At the DFT-r2SCAN level, Y2IrZn [Amm2] shows an ε_2^inter(0.5 eV) of 71, an ε_2^inter(0.75 eV) of 53, an ε_2^inter(1 eV) of 47, an ε_2^inter(1.25 eV) of 40, an ε_2^inter(1.5 eV) of 21 and an ε_2^inter(2 eV) of 15.
According to DFT-r2SCAN, tetragonal Zr₅Zn₄Si₄ [I4/m] has an ε_2^inter(3 eV) of 18 and an ε_2^inter(5 eV) of 13.
According to DFT-r2SCAN, tetragonal YAg₂Ga₂ [P4/nmm] has an ε_2^inter(0.5 eV) of 42, an ε_2^inter(0.75 eV) of 44, an ε_2^inter(1 eV) of 32, an ε_2^inter(1.25 eV) of 25, an ε_2^inter(1.5 eV) of 17 and an ε_2^inter(2 eV) of 12.
According to DFT-r2SCAN, tetragonal Ag₆GeO₄(SeO₄) [I4₁/amd] has an ε_2^inter(0.5 eV) of 0.01, an ε_2^inter(0.75 eV) of 0.09, an ε_2^inter(1 eV) of 0.26, an ε_2^inter(1.25 eV) of 1.0, an ε_2^inter(1.5 eV) of 1.5 and an ε_2^inter(2 eV) of 1.2.